Calculated properties

According to derived from HSE06, and from the study of doping limits (r2SCAN, against HSE06's band edges), Ag2CO3 (P21/m) has an energy difference between the n-type and p-type doping limits of 2.17 eV.